First-principles data

1. AlW₂C in #194: r2SCAN+SOC unit cell volume 104.4 Å³, number of formula units Z 2, volume per atom 13.05 Å³
2. InSbSe3 in R3m: r2SCAN+D4 conventional cell volume (hexagonal axes) 397.5 Å³, number of atoms in the cell 15, volume per atom 26.50 Å³
3. GeSb₂Se₂Te₂ in #160: r2SCAN+rVV10 conventional cell volume (hexagonal axes) 598.6 Å³, number of atoms in the cell 21, volume per atom 28.50 Å³
4. PaYBa₂O₆ in #225: r2SCAN+rVV10 unit cell volume (Z = 4) 674.8 Å³
5. scheelite-type TcRbO₄: r2SCAN cell volume (24 atoms) 448.6 Å³
6. TiCs₂S₃ in #63: r2SCAN+rVV10 unit cell volume (Z = 4) 735.4 Å³
7. AuFeC2O6 in R-3: LDA (remark: not the ground state) volume of the unit cell (hexagonal axes, 30 atoms) 303.4 Å³
8. VTa₂N₃ in #187: PET-MAD-S 1.6 (machine-learned potential) volume of the conventional unit cell 60.74 Å³, number of atoms in the cell 6, volume per atom 10.12 Å³
9. ReNaO₄ in #141: r2SCAN volume of the conventional unit cell (Z = 4) 368.9 Å³, volume per atom 15.37 Å³
10. Zr3TiN2 in Amm2: PET-OMat-S (machine-learned potential) volume of the conventional unit cell 183.0 Å³, number of formula units Z 2
11. AuMgBa in #187: PET-OMAD-S (machine-learned potential) unit-cell volume 90.58 Å³, number of atoms in the cell 3
12. defect chalcopyrite HgGa2S4 in I-4: PBEsol volume of the unit cell (Z = 2) 310.8 Å³
13. Fe₂GdBa₃O₉ in #156: r2SCAN+U volume of the unit cell 426.9 Å³, number of atoms in the cell 30
14. InN in F-43m: PBE volume of the conventional unit cell (8 atoms) 128.9 Å³
15. Li2MoO4 in I-42m: r2SCAN unit cell volume 186.1 Å³, number of atoms in the cell 14
16. Zr₂Hf₄C₅N in #6: PET-OMat-S (machine-learned potential) unit cell volume 150.9 Å³, number of atoms in the cell 12
17. V in #70: SevenNet-0 (machine-learned potential) (remark: doubtful: it relaxed to a cell whose proportions differ from the given one's by over 8%) unit-cell volume (8 atoms) 107.5 Å³
18. AlLaO₃ in #15: SevenNet-l3i5 (machine-learned potential) unit cell volume 589.8 Å³, number of formula units Z 8
19. NbTaN₂ in #187: PET-OMat-S (machine-learned potential) unit cell volume (4 atoms) 44.10 Å³, volume per atom 11.02 Å³
20. TaC in #139: PET-OMAD-S (machine-learned potential) conventional cell volume 43.76 Å³, number of formula units Z 2, volume per atom 10.94 Å³
21. NpCoPb₂O₈ in #65: r2SCAN volume of the conventional unit cell (24 atoms) 321.6 Å³, volume per atom 13.40 Å³
22. Mg3MnRh3 in R-3m: r2SCAN conventional cell volume (hexagonal axes) 344.2 Å³, number of atoms in the cell 21
23. Al₂Ga₂As₃Sb in #5: PET-OMAD-S (machine-learned potential) unit cell volume 387.7 Å³, number of formula units Z 2
24. CSnPb₂ in #31: PBEsol volume of the conventional unit cell (Z = 2) 218.3 Å³, volume per atom 27.29 Å³
25. ScPd2Be3 in P6/mmm: r2SCAN volume of the unit cell 78.96 Å³, number of formula units Z 1, volume per atom 13.16 Å³
26. Mg2Zn3S4Se in I-4m2: r2SCAN unit cell volume 427.8 Å³, number of formula units Z 2, volume per atom 21.39 Å³
27. SnRb₃P₃S₈ in #63: r2SCAN conventional cell volume 1744 Å³, number of atoms in the cell 60
28. NbTa₃B₄S₂ in #156: r2SCAN+rVV10 unit cell volume 129.8 Å³, number of atoms in the cell 10
29. GaAs: PBE unit-cell volume (Z = 4) 189.8 Å³, volume per atom 23.72 Å³
30. SnAuAs in #5: OFR2 volume of the unit cell 294.4 Å³, number of formula units Z 4
31. InAlO3 in C2/m: MACE-MPA-0+D3(BJ) (machine-learned potential) volume of the conventional unit cell 239.0 Å³, number of formula units Z 4
32. NiFe₃ in #123: r2SCAN unit cell volume (Z = 1) 46.28 Å³